r2SCAN gives Y(SeO4)F [C2/m] a strongest IR peak position of 795 cm^-1, an IR intensity of the most intense mode of 815 km/mol, a combined IR intensity of all vibrational modes of 3777 km/mol and a highest polar LO phonon frequency of 1021 cm^-1.

r2SCAN+rVV10 and r2SCAN predicts that SrLaAsTe [R3m] has a strongest IR peak position of 141 cm^-1, an IR intensity of the most intense mode of 750 km/mol, a combined IR intensity of all vibrational modes of 1200 km/mol and a highest polar LO phonon frequency of 197 cm^-1.

r2SCAN gives GaBF₄ [Pnma] a strongest IR peak position of 997 cm^-1, an IR intensity of the most intense mode of 867 km/mol, a combined IR intensity of all vibrational modes of 2650 km/mol and a highest polar LO phonon frequency of 1153 cm^-1.

r2SCAN predicts that zinc tantalate [P321] has a strongest IR peak position of 174 cm^-1, an IR intensity of the most intense mode of 2775 km/mol, a combined IR intensity of all vibrational modes of 13657 km/mol and a highest polar LO phonon frequency of 842 cm^-1.